Computed values

compound  symmetry  system  method  remark  result
Ge₃Sn₃Se₂Te₄  No. 12  -  PBEsol  -  softest optical mode frequency at q = 0 (negative if unstable) -47.20 1/cm
CdZn₃S₃Te  No. 156  pressurized to 1 GPa  Stillinger-Weber (force field)  -  softest optical mode frequency at q = 0 (negative if unstable) 58.02 1/cm
BaPdAgGa  No. 160  -  HSE06  -  softest optical mode frequency at q = 0 (negative if unstable) 51.99 1/cm
VZrCN  R3m  -  PET-OMat-S (machine-learned potential)  -  softest optical mode frequency at q = 0 (negative if unstable) 143.8 1/cm
ZrTe  No. 129  -  PET-OMAD-S+D3(BJ) (machine-learned potential)  -  softest optical mode frequency at q = 0 (negative if unstable) 79.78 1/cm
Na₄Be₄AsP₃  No. 107  pressurized to 6 GPa  r²SCAN+D4  -  softest optical mode frequency at q = 0 (negative if unstable) 150.9 1/cm; mean high-frequency relative permittivity 6.815; zero-frequency electronic refractive index (directional average) 2.611
Ca4Se2BrCl3  Cm  -  PET-OMAD-S+D3(BJ) (machine-learned potential)  -  softest optical mode frequency at q = 0 (negative if unstable) 72.79 1/cm
BaTa₂As₂O₁₁  No. 166  (112̄0)-plane biaxial strain: -1.2%  PBEsol  -  softest optical mode frequency at q = 0 (negative if unstable) -82.26 1/cm; mean high-frequency relative permittivity 3.983; zero-frequency electronic refractive index (directional average) 1.996
Sr₂RuAlO₆  No. 225  (001)-plane biaxial strain: +0.5%  MACE-MPA-0 (machine-learned potential)  not the ground state  softest optical mode frequency at q = 0 (negative if unstable) -40.00 1/cm
CdZn₂SeTe₂  No. 119  -  r2SCAN  -  softest optical mode frequency at q = 0 (negative if unstable) 40.19 1/cm
Cs₃RbBr₄  No. 65  -  PBEsol  -  softest optical mode frequency at q = 0 (negative if unstable) 25.72 1/cm; mean high-frequency relative permittivity 2.640; zero-frequency electronic refractive index (directional average) 1.625
AgSi₂P₃  No. 44  -  r2SCAN  -  softest optical mode frequency at q = 0 (negative if unstable) 54.77 1/cm
Ag2Rh5  I4/mmm  +1% uniaxial strain along [001]  PBEsol  -  softest optical mode frequency at q = 0 (negative if unstable) 67.71 1/cm
TiAgZnGa  No. 47  -  PET-OMat-S (machine-learned potential)  -  softest optical mode frequency at q = 0 (negative if unstable) 89.75 1/cm
zinc-blende GaAs  -  applied [001]–[110] shear of +2.25%  PBEsol  -  softest optical mode frequency at q = 0 (negative if unstable) 259.2 1/cm
MoTaC₂  No. 194  -  PET-OMat-S (machine-learned potential)  -  softest optical mode frequency at q = 0 (negative if unstable) 84.10 1/cm
half-Heusler HfPtGe  No. 216  +2.4% [001] uniaxial strain  optB88-vdW  -  softest optical mode frequency at q = 0 (negative if unstable) 166.5 1/cm
C₁₀H₆O₆  No. 15  -  PET-OMAD-S+D3(BJ) (machine-learned potential)  -  softest optical mode frequency at q = 0 (negative if unstable) 56.67 1/cm
V₂Mn  No. 139  -  HSE06  -  softest optical mode frequency at q = 0 (negative if unstable) 252.4 1/cm
KRbAl₂Te₄  No. 10  -  r²SCAN+D3(BJ)  -  softest optical mode frequency at q = 0 (negative if unstable) 45.76 1/cm; mean high-frequency relative permittivity 4.863; zero-frequency electronic refractive index (directional average) 2.205
Lu3S2  R-3m  -  HSE06  -  softest optical mode frequency at q = 0 (negative if unstable) 77.29 1/cm
Ga₃AlPAs₃  No. 38  (001)-plane biaxial strain: +0.75%  GFN1-xTB (tight binding)  -  softest optical mode frequency at q = 0 (negative if unstable) 48.96 1/cm
Pd5Ag3  Cmmm  +1.6% uniaxial strain along [010]  EAM (force field)  -  softest optical mode frequency at q = 0 (negative if unstable) 80.29 1/cm
Mg₂Cd₂S₃Te  No. 65  -  HSE06  -  softest optical mode frequency at q = 0 (negative if unstable) -28.13 1/cm
TaZnGaMg  I-4m2  on the lattice of TaZnGaAl  PBEsol  -  softest optical mode frequency at q = 0 (negative if unstable) 99.99 1/cm
Ga₃N₂As  No. 156  (101̄0)-plane biaxial strain: -1%  r2SCAN  -  softest optical mode frequency at q = 0 (negative if unstable) 44.89 1/cm
Ti₃Mo₂  No. 166  +2% (0001) biaxial strain, out-of-plane dimension fixed  PBEsol  -  softest optical mode frequency at q = 0 (negative if unstable) 148.0 1/cm
CaIn2SnO6  R3  -  MACE-MPA-0 (machine-learned potential)  -  softest optical mode frequency at q = 0 (negative if unstable) 124.4 1/cm
HgMn₃S₂Te₂  No. 160  lattice fixed to that of HgZn₃S₂Te₂  PET-OMat-S (machine-learned potential)  -  softest optical mode frequency at q = 0 (negative if unstable) 17.61 1/cm
GeS₂  No. 152  +1.5% (0001) biaxial strain, out-of-plane dimension fixed  r2SCAN  -  softest optical mode frequency at q = 0 (negative if unstable) 50.02 1/cm
Ga2Al3PAs4  R3m  -  PET-OMat-S (machine-learned potential)  -  softest optical mode frequency at q = 0 (negative if unstable) 48.51 1/cm
ZrZnAg  No. 107  -  PET-OMAD-S (machine-learned potential)  -  softest optical mode frequency at q = 0 (negative if unstable) 122.2 1/cm